First-principles data

Ta2NbWRu4 (P4mm), at 2 GPa / PBEsol / volume 15.2 Å³ per atom
cadmium oxide (CdO), two-dimensional crystal / HSE06 / ionization energy 4.93 eV
LaAg (R-3m) / PBE / density of states within about 0.4 eV of the Fermi level 1.122 states/eV per atom
Li13Co6RuO20 (P1) / r2SCAN+U / magnetic moment 0.00 μB per atom
Bi2IBr (C2/m) / r2SCAN+D4 / electron effective mass 0.22 electron masses
TiVO4 (Pc) / LDA+U / largest spin moment on one atom 1.010 μB
HfZrGe2O8 (I-4), +2% biaxial strain in the (100) plane, other dimensions held / PBE / energy relative to the unstrained cell 11.85 meV/atom / mean in-plane stress, positive in tension 8.566 GPa
ScRu2In (Fm-3m) / isotropic Eliashberg theory in PBEsol / superconducting temperature by isotropic Eliashberg theory 4.4 K
La2ThSnTe3 (Cc) / r2SCAN+rVV10 / formation energy -1.49 eV per atom
CdIn2 (Fm-3m) / LDA / formation energy 0.04 eV per atom
TaCo3 (P6_3/mmc) / r2SCAN / formation energy -0.08 eV per atom
α-AgGaO2 (R-3m) / r2SCAN+rVV10 / magnetic moment 0.00 μB per atom